Calculated properties

Within r2SCAN+rVV10, barium hafnium sulfide (BaHfS₃) [Pnma] is found to have a r2SCAN-BTE phonon thermal conductivity at 300 K, maximised over all directions of 1.95 W/mK and an isotope effect P = κ_pure/κ_nat − 1 on the lattice thermal conductivity at 300 K in vdW-corrected r2SCAN of 0.78 %.
ZnInGaGeN₄ [I4̄] (temperature: 300) was studied in r2SCAN, where its r2SCAN-BTE phonon thermal conductivity at 300 K, maximised over all directions equals 59.49 W/mK, its κ_L (avg., isotopically pure, 300 K, r2SCAN-BTE) equals 61.05 W/mK, its proportion of heat-carrying phonon scattering due to four-phonon interactions in an r2SCAN BTE calculation at 300 K equals 3.7 %, its phonon mean free path at 50% cumulative lattice thermal conductivity at 300 K (BTE, r2SCAN) equals 257.0 nm, its aa component of the lattice thermal conductivity tensor at 300 K (BTE with r2SCAN force constants) equals 59.49 W/mK and its b-axis κ_l at T = 300 K obtained by solving the BTE with the r²SCAN functional equals 59.49 W/mK.
Li₂CdO₂ [P3̄m1] was studied in r2SCAN, where its r2SCAN-BTE phonon thermal conductivity at 300 K, maximised over all directions equals 7.22 W/mK.
Within r2SCAN, RbLa₂CuS₄ [Cmcm] is found to have a r2SCAN-BTE phonon thermal conductivity at 300 K, maximised over all directions of 2.15 W/mK.
Within r2SCAN+rVV10, ZnGa₂ON₂ [P3m1] (temperature: 300) is found to have a r2SCAN-BTE phonon thermal conductivity at 300 K, maximised over all directions of 68.16 W/mK, a κ_L (avg., isotopically pure, 300 K, r2SCAN-BTE) of 62.20 W/mK, a proportion of heat-carrying phonon scattering due to four-phonon interactions in an r2SCAN BTE calculation at 300 K of 6.8 %, a phonon mean free path at 50% cumulative lattice thermal conductivity at 300 K (BTE, r2SCAN) of 160.0 nm, an aa component of the lattice thermal conductivity tensor at 300 K (BTE with r2SCAN force constants) of 68.16 W/mK and a b-axis κ_l at T = 300 K obtained by solving the BTE with the r²SCAN functional of 68.16 W/mK.
Ag₂InGaTe₂Se₂ [Pc] was studied in r2SCAN, where its r2SCAN-BTE phonon thermal conductivity at 300 K, maximised over all directions equals 1.04 W/mK.
La₃ScO₆ [R3̄] was studied in r2SCAN, where its r2SCAN-BTE phonon thermal conductivity at 300 K, maximised over all directions equals 5.57 W/mK.
Within r2SCAN, Cd₂OS [Pna2₁] (temperature: 300) is found to have a r2SCAN-BTE phonon thermal conductivity at 300 K, maximised over all directions of 4.29 W/mK, a κ_L (avg., isotopically pure, 300 K, r2SCAN-BTE) of 3.91 W/mK, a proportion of heat-carrying phonon scattering due to four-phonon interactions in an r2SCAN BTE calculation at 300 K of 19.1 %, a phonon mean free path at 50% cumulative lattice thermal conductivity at 300 K (BTE, r2SCAN) of 32.8 nm, an aa component of the lattice thermal conductivity tensor at 300 K (BTE with r2SCAN force constants) of 3.62 W/mK and a b-axis κ_l at T = 300 K obtained by solving the BTE with the r²SCAN functional of 3.60 W/mK.
Within r2SCAN, InGaAsP [R3m] is found to have a r2SCAN-BTE phonon thermal conductivity at 300 K, maximised over all directions of 21.77 W/mK and a lattice thermal conductivity enhancement on isotopic purification at 300 K (r2SCAN) of 0.82 %.
Pt₃HfO₈ [P2/m] (temperature: 300) was studied in r2SCAN, where its r2SCAN-BTE phonon thermal conductivity at 300 K, maximised over all directions equals 87.81 W/mK, its κ_L (avg., isotopically pure, 300 K, r2SCAN-BTE) equals 45.90 W/mK, its proportion of heat-carrying phonon scattering due to four-phonon interactions in an r2SCAN BTE calculation at 300 K equals 4.0 %, its phonon mean free path at 50% cumulative lattice thermal conductivity at 300 K (BTE, r2SCAN) equals 122.9 nm, its aa component of the lattice thermal conductivity tensor at 300 K (BTE with r2SCAN force constants) equals 15.84 W/mK and its b-axis κ_l at T = 300 K obtained by solving the BTE with the r²SCAN functional equals 87.81 W/mK.
Within r2SCAN+rVV10, Ca₂ZnP₂ [Cmc2₁] is found to have a r2SCAN-BTE phonon thermal conductivity at 300 K, maximised over all directions of 4.50 W/mK.
zinc-blende MgSe [F-43m] (temperature: 300) was studied in r2SCAN+rVV10, where its r2SCAN-BTE phonon thermal conductivity at 300 K, maximised over all directions equals 25.41 W/mK, its κ_L (avg., isotopically pure, 300 K, r2SCAN-BTE) equals 27.95 W/mK, its proportion of heat-carrying phonon scattering due to four-phonon interactions in an r2SCAN BTE calculation at 300 K equals 16.3 %, its phonon mean free path at 50% cumulative lattice thermal conductivity at 300 K (BTE, r2SCAN) equals 83.5 nm, its aa component of the lattice thermal conductivity tensor at 300 K (BTE with r2SCAN force constants) equals 25.41 W/mK and its b-axis κ_l at T = 300 K obtained by solving the BTE with the r²SCAN functional equals 25.41 W/mK.
Within r2SCAN, R-niobium pentoxide is found to have a r2SCAN-BTE phonon thermal conductivity at 300 K, maximised over all directions of 10.66 W/mK.
Mg₂HgZnSe₄ [I4̄2m] was studied in r2SCAN+rVV10, where its r2SCAN-BTE phonon thermal conductivity at 300 K, maximised over all directions equals 2.50 W/mK and its fraction of lattice thermal conductivity κ_L retained in 50 nm grains at 300 K in r2SCAN with van der Waals interactions equals 54.4 %.
Within r2SCAN, BaMg₂Bi₂ [P3̄m1] (temperature: 300) is found to have a r2SCAN-BTE phonon thermal conductivity at 300 K, maximised over all directions of 6.75 W/mK, a κ_L (avg., isotopically pure, 300 K, r2SCAN-BTE) of 6.63 W/mK, a proportion of heat-carrying phonon scattering due to four-phonon interactions in an r2SCAN BTE calculation at 300 K of 20.1 %, a phonon mean free path at 50% cumulative lattice thermal conductivity at 300 K (BTE, r2SCAN) of 42.0 nm, an aa component of the lattice thermal conductivity tensor at 300 K (BTE with r2SCAN force constants) of 6.75 W/mK and a b-axis κ_l at T = 300 K obtained by solving the BTE with the r²SCAN functional of 6.75 W/mK.
Within r2SCAN+rVV10, ZnIr₂Se₄ [Fd3̄m] (temperature: 300) is found to have a r2SCAN-BTE phonon thermal conductivity at 300 K, maximised over all directions of 18.90 W/mK, a κ_L (avg., isotopically pure, 300 K, r2SCAN-BTE) of 19.46 W/mK, a proportion of heat-carrying phonon scattering due to four-phonon interactions in an r2SCAN BTE calculation at 300 K of 4.0 %, a phonon mean free path at 50% cumulative lattice thermal conductivity at 300 K (BTE, r2SCAN) of 207.5 nm, an aa component of the lattice thermal conductivity tensor at 300 K (BTE with r2SCAN force constants) of 18.90 W/mK and a b-axis κ_l at T = 300 K obtained by solving the BTE with the r²SCAN functional of 18.90 W/mK.
tungsten sulfoselenide (WSeS) [P3̄m1] was studied in r2SCAN+D4, where its r2SCAN-BTE phonon thermal conductivity at 300 K, maximised over all directions equals 81.66 W/mK.
Within r2SCAN, BeZnSi₂P₄ [I4̄] is found to have a r2SCAN-BTE phonon thermal conductivity at 300 K, maximised over all directions of 40.59 W/mK.
Within r2SCAN, MgGe(BO₃)₂ [R3̄] (temperature: 300) is found to have a r2SCAN-BTE phonon thermal conductivity at 300 K, maximised over all directions of 21.76 W/mK, a κ_L (avg., isotopically pure, 300 K, r2SCAN-BTE) of 19.72 W/mK, a proportion of heat-carrying phonon scattering due to four-phonon interactions in an r2SCAN BTE calculation at 300 K of 2.9 %, a phonon mean free path at 50% cumulative lattice thermal conductivity at 300 K (BTE, r2SCAN) of 40.3 nm, an aa component of the lattice thermal conductivity tensor at 300 K (BTE with r2SCAN force constants) of 21.76 W/mK and a b-axis κ_l at T = 300 K obtained by solving the BTE with the r²SCAN functional of 21.76 W/mK.
Within r2SCAN, scheelite-type yttrium arsenate is found to have a r2SCAN-BTE phonon thermal conductivity at 300 K, maximised over all directions of 12.98 W/mK.
Within r2SCAN, ordered CdSe₀.₇₅S₀.₂₅ [Pmn2₁] (temperature: 300) is found to have a r2SCAN-BTE phonon thermal conductivity at 300 K, maximised over all directions of 6.58 W/mK, a κ_L (avg., isotopically pure, 300 K, r2SCAN-BTE) of 6.20 W/mK, a 4ph share of heat-carrying phonon scattering at T = 300 K in r2SCAN of 38 %, a phonon mean free path at 50% cumulative lattice thermal conductivity at 300 K (BTE, r2SCAN) of 208.5 nm, an aa component of the lattice thermal conductivity tensor at 300 K (BTE with r2SCAN force constants) of 5.74 W/mK and a b-axis κ_l at T = 300 K obtained by solving the BTE with the r²SCAN functional of 6.01 W/mK.
YBiTeO₆ [P2₁2₁2₁] (temperature: 300) was studied in r2SCAN, where its r2SCAN-BTE phonon thermal conductivity at 300 K, maximised over all directions equals 2.04 W/mK, its κ_L (avg., isotopically pure, 300 K, r2SCAN-BTE) equals 1.70 W/mK, its proportion of heat-carrying phonon scattering due to four-phonon interactions in an r2SCAN BTE calculation at 300 K equals 6.9 %, its phonon mean free path at 50% cumulative lattice thermal conductivity at 300 K (BTE, r2SCAN) equals 22.0 nm, its aa component of the lattice thermal conductivity tensor at 300 K (BTE with r2SCAN force constants) equals 2.04 W/mK and its b-axis κ_l at T = 300 K obtained by solving the BTE with the r²SCAN functional equals 1.28 W/mK.
Within r2SCAN+rVV10, Bi3AlS6 [P21/m] (temperature: 300) is found to have a r2SCAN-BTE phonon thermal conductivity at 300 K, maximised over all directions of 2.11 W/mK, a κ_L (avg., isotopically pure, 300 K, r2SCAN-BTE) of 1.33 W/mK, a proportion of heat-carrying phonon scattering due to four-phonon interactions in an r2SCAN BTE calculation at 300 K of 14.4 %, a phonon mean free path at 50% cumulative lattice thermal conductivity at 300 K (BTE, r2SCAN) of 25.1 nm, an aa component of the lattice thermal conductivity tensor at 300 K (BTE with r2SCAN force constants) of 0.96 W/mK and a b-axis κ_l at T = 300 K obtained by solving the BTE with the r²SCAN functional of 2.11 W/mK.
Within r2SCAN, aluminum titanate (Al₂TiO₅) [Pnma] (temperature: 300) is found to have a r2SCAN-BTE phonon thermal conductivity at 300 K, maximised over all directions of 19.55 W/mK, a κ_L (avg., isotopically pure, 300 K, r2SCAN-BTE) of 12.29 W/mK, a proportion of heat-carrying phonon scattering due to four-phonon interactions in an r2SCAN BTE calculation at 300 K of 5.0 %, a phonon mean free path at 50% cumulative lattice thermal conductivity at 300 K (BTE, r2SCAN) of 39.1 nm, an aa component of the lattice thermal conductivity tensor at 300 K (BTE with r2SCAN force constants) of 9.68 W/mK and a b-axis κ_l at T = 300 K obtained by solving the BTE with the r²SCAN functional of 19.55 W/mK. In experiments on Al2TiO5 (tialite, Cmcm), the thermal conductivity is 2 W/(m K) (ceramic, sintered at 1500 C, density only 2.9-3.0 g/cm3).